Simulation summary

| Crystal | Symmetry | Functional | Electronic density of states at the Fermi level N(E_F) [per eV per atom] |
|---|---|---|---|
| Hf₃Au₂Ga₄ | C2/m, No. 12 | r2SCAN | 0.40 |
| La₃Ni₂Sn₇ | Cmmm, No. 65 | r2SCAN | 0.34 |